Crystal & Symmetry & Functional & Result \\
\hline
Lu2In2GaN5 & R-3m & r2SCAN meta-GGA & unit-cell volume (hexagonal axes, Z = 3) 368.0 Å³ \\
K2FeSe2 & Ibam & r2SCAN+rVV10 & unit-cell volume (20 atoms) 566.0 Å³ \\
ThSi2-type BaGe2 & I41/amd & SCAN & unit-cell volume 337.1 Å³; number of formula units Z 4; volume per atom 28.09 Å³ \\
rubidium potassium chloride (RbKCl$_6$) & P2/m, #10 & r2SCAN+rVV10 & unit-cell volume 215.3 Å³; number of formula units Z 1 \\
calcium bismuth oxide (CaBi$_2$O$_6$) & P4$_2$/mnm, #136 & r2SCAN meta-GGA & unit-cell volume 254.0 Å³; number of atoms in the cell 18; volume per atom 14.11 Å³ \\
intermetallic VW & R-3m, #166 & MS-B86bl & unit-cell volume (hexagonal axes, 6 atoms) 90.01 Å³ \\
strontium magnesium sulfide (SrMgS$_2$) & P4/mmm, #123 & r2SCAN+D4 & unit-cell volume 92.22 Å³; number of atoms in the cell 4 \\
AgGeSiAs$_2$P & P1, #1 & r2SCAN meta-GGA & unit-cell volume (6 atoms) 131.8 Å³ \\
La$_3$O$_4$Br & P4/mmm, #123 & DFT (PBEsol) & unit-cell volume (8 atoms) 155.0 Å³ \\
Cd$_4$SSe$_2$Te & P-4m2, #115 & WC & unit-cell volume 233.1 Å³; number of formula units Z 1 \\
calcium beryllium fluoride (CaBeF$_4$) & I4$_1$/a, #88 & r2SCAN meta-GGA & unit-cell volume (Z = 4) 259.3 Å³ \\
MnP-type PtGe & Pnma & r2SCAN meta-GGA & unit-cell volume 131.3 Å³; number of formula units Z 4; volume per atom 16.42 Å³ \\
Mn2Pd9Bi & P4/mmm & r2SCAN meta-GGA & unit-cell volume 187.6 Å³; number of formula units Z 1; volume per atom 15.63 Å³ \\
CuZn10Mn13Te24 & C222 & r2SCAN+rVV10 & unit-cell volume (96 atoms) 2823 Å³ \\
CsRbHCl & R3m, #160 & MS-PBEl & unit-cell volume (hexagonal axes, Z = 3) 457.9 Å³ \\
copper gold tungsten telluride (CuAuWTe$_4$) & Ama2, #40 & r2SCAN meta-GGA & unit-cell volume (Z = 4) 859.3 Å³; volume per atom 30.69 Å³ \\
HfNi12Zn3 & Im-3m & DFT (PBEsol) & unit-cell volume 361.3 Å³; number of atoms in the cell 32; volume per atom 11.29 Å³ \\
barium strontium oxide (Ba$_2$SrO$_3$) & Immm, #71 & MACE-MPA-0 (machine-learned potential) & unit-cell volume 244.6 Å³; number of formula units Z 2 \\
intermetallic ZrOsSn & P-62m, #189 & r2SCAN meta-GGA & unit-cell volume 174.0 Å³; number of atoms in the cell 9; volume per atom 19.34 Å³ \\
scandium ruthenium boride (ScRu$_3$B$_2$) & P6/mmm, #191 & HSE06 hybrid DFT & unit-cell volume 74.27 Å³; number of formula units Z 1 \\
SmFe2Co2B & Cmm2 & DFT (PBE) & unit-cell volume 310.3 Å³; number of formula units Z 4 \\
CoTiO3 & R-3 & optB86b-vdW & unit-cell volume (hexagonal axes, Z = 6) 303.6 Å³ \\
strontium rhenium silicide (SrReSi) & P4/nmm, #129 & r2SCAN+rVV10 & unit-cell volume 142.7 Å³; number of formula units Z 2 \\
strontium copper phosphide (SrCuP) & P6$_3$/mmc, #194 & DFT (PBE) & unit-cell volume (6 atoms) 126.6 Å³ \\
silver copper sulfide (Ag$_3$CuS$_3$) & P2$_1$/m, #11 & r2SCAN meta-GGA & unit-cell volume (14 atoms) 337.8 Å³ \\
intermetallic Zr$_5$Pt$_3$Cu & P6$_3$/mcm, #193 & r2SCAN meta-GGA & unit-cell volume 340.2 Å³; number of atoms in the cell 18; volume per atom 18.90 Å³ \\
W$_2$Te$_3$Se & P6$_3$/mmc, #194 & r2SCAN+rVV10 & unit-cell volume 589.4 Å³; number of formula units Z 4 \\
intermetallic YPd$_2$AgGa$_2$ & P-3m1, #164 & DFT (PBEsol) & unit-cell volume (Z = 1) 104.5 Å³; volume per atom 17.41 Å³ \\
Zn2SiO4 & I-42d & DFT (PBEsol) & unit-cell volume (28 atoms) 316.7 Å³ \\
intermetallic TiRh$_2$Zn & Pmmm, #47 & DFT (PBEsol) & unit-cell volume (Z = 1) 54.92 Å³ \\
Mg$_3$Sn$_2$PbS$_3$Se$_3$ & Cm, #8 & PET-OMat-S (machine-learned potential) & unit-cell volume (Z = 2) 560.9 Å³ \\
Zr4Rh2O & Fd-3m & r2SCAN meta-GGA & unit-cell volume 1917 Å³; number of formula units Z 16; volume per atom 17.12 Å³ \\